At the r²SCAN+rVV10 level, C16H16N2O3S (space group P-1) shows a sulfur electric field gradient (V_zz) of 20.5 ×10²¹ V/m², a sulfur electric field gradient (EFG) asymmetry parameter of 0.77, an unsigned quadrupole coupling constant (QCC) of S of 34.4 MHz and a highest S NQR frequency of 18.8 MHz.